Simulation summary

We ran PBE on MgCdCo4O6 (Cm) (remark: not the ground state) and found that its net moment is 12.02 μB/formula unit.

When rhombohedral Th2Ni7 (R-3m) is calculated with r2SCAN (remark: the magnetic order is undecided), the magnetic moment is 0.68 μB/formula unit.

We ran PBEsol on hexagonal FeCo4Pt (P6/mmm) and found that its net magnetic moment is 9.73 μB/formula unit.

When orthorhombic CaSn2Bi (Cmcm) is calculated with r2SCAN+rVV10, the net moment per formula unit is 0.00 μB.

We ran r2SCAN on tetragonal PdNi2In (P4/mmm) (remark: another spin order may be lower) and found that its net moment per formula unit is 0.82 μB.

When K3Se5 (P1) is calculated with r2SCAN, the magnetic moment is 0.00 μB per formula unit.

We ran r2SCAN on tetragonal YPt2Si2 (I4/mmm) and found that its magnetic moment is 0.00 μB per formula unit.

We ran HSE06 on NaCaBN2 (Cmcm) and found that its net moment is 0.00 μB per formula unit.

We ran LDA+SOC on tetragonal PrRhSi (P4/nmm) (remark: 4f moments left out) and found that its total magnetic moment per formula unit is 0.00 μB.

We ran r2SCAN on rhombohedral Y2NiZn16 (R3m) and found that its magnetic moment per formula unit is 0.00 μB.

When NiPt (I41/amd) is calculated with r2SCAN, the total magnetic moment is 1.27 μB per formula unit.

We ran r2SCAN on orthorhombic LiMg2AlO4 (Pmc2_1) and found that its magnetic moment is 0.00 μB/formula unit.

We ran PBE on orthorhombic PdNi3 (Cmmm) (remark: another spin order may be lower) and found that its net moment is 2.39 μB per formula unit.

When monoclinic Ti4Mn5FeSi2 (P2/m) is calculated with r2SCAN (remark: the magnetic order is undecided), the total magnetic moment is 9.07 μB/formula unit.

When triclinic Sc17TiIr6O36 (P1) is calculated with r2SCAN (remark: the magnetic order is undecided), the total spin moment is 1.00 μB per formula unit.

We ran r2SCAN on tetragonal MnFeAl3Si (P4_2/mnm) and found that its net moment per formula unit is 0.00 μB.

When AgCd2InS4 (I-42m) is calculated with HSE06, the net magnetic moment is 0.00 μB/formula unit.

We ran WC on Co15Al4 (P4/mmm) (remark: another spin order may be lower) and found that its magnetic moment is 20.54 μB/formula unit.

When Sc3VO6 (R3) is calculated with SCAN (remark: another spin order may be lower), the total spin moment is 2.0 μB/formula unit.

We ran r2SCAN on Na2Te4O11 (Imm2) and found that its total spin moment per formula unit is 0.00 μB.

We ran r2SCAN+U on CoFeF6 (P2/c) and found that its total spin moment is 0.00 μB per formula unit.

When tetragonal TiTa3S2 (P4/nmm) is calculated with vdW-DF3-opt2, the magnetic moment is 0.00 μB per formula unit.

We ran r2SCAN on orthorhombic LiMn2N3 (Cmc2_1) and found that its magnetic moment per formula unit is 0.00 μB.

When orthorhombic CuAl (Pmma) is calculated with r2SCAN, the magnetic moment is 0.00 μB/formula unit.

We ran r2SCAN on Gd4N2Se3 (C2/m) and found that its net moment is 0.00 μB/formula unit.

We ran r2SCAN on tetragonal Ca8As5Br (I-4) and found that its magnetic moment is 0.00 μB per formula unit.

When trigonal BiPdTe (P-3m1) is calculated with r2SCAN+rVV10, the total magnetic moment per formula unit is 0.00 μB.

When orthorhombic RuCrSb2 (Pmc2_1) is calculated with HSE06 (remark: another spin order may be lower), the net magnetic moment is 3.22 μB/formula unit.

We ran r2SCAN+rVV10 on trigonal Sr2LaFe2RuO9 (P-3m1) (remark: another spin order may be lower) and found that its magnetic moment is 11.24 μB per formula unit.

When InCrVCl6 (P312) is calculated with r2SCAN+U+rVV10, the net magnetic moment is 6.00 μB per formula unit.

When triclinic Ba8Sr7Bi8In8RhO48 (P1) is calculated with B3LYP, the magnetic moment is 0.00 μB/formula unit.

When AgMnO3 (Im-3) is calculated with r2SCAN+U, the net magnetic moment per formula unit is 3.5 μB.